First-principles data

- 2H-WSe2 in P63/mmc, interstitial Co, in the growth that favours it most: r2SCAN+rVV10 with HSE06 band edges formation energy with Fermi level at valence band top (charge +2) 1.53 eV, formation energy with Fermi level at valence band top (charge +1) 1.38 eV, formation energy with Fermi level at valence band top (charge 0) 2.15 eV, formation energy with Fermi level at valence band top (charge -1) 3.09 eV
- Cd2Sn2SbP3 in C2, No. 5, Sb on the P site (SbP), 4c site (0.25, 0.27, 0.74), most favorable growth conditions for this defect: r2SCAN+rVV10 with HSE06 band edges formation energy with Fermi level at valence band top (charge 0) 0.09 eV
- Hg2CdZnS4 in I-42m, Cd vacancy, in the growth that favours it most: r2SCAN with HSE06 band edges formation energy with Fermi level at valence band top (charge +4) -0.04 eV, formation energy with Fermi level at valence band top (charge +3) 0.42 eV, formation energy with Fermi level at valence band top (charge +2) 0.56 eV, formation energy with Fermi level at valence band top (charge 0) 1.83 eV, formation energy with Fermi level at valence band top (charge -2) 3.21 eV
- CuAsO4 in C2/m, Mo on As's site, in equilibrium with the phases into which the crystal would decompose: r2SCAN+rVV10 with HSE06 band edges formation energy with Fermi level at valence band top (charge +1) -0.12 eV, formation energy with Fermi level at valence band top (charge 0) 1.19 eV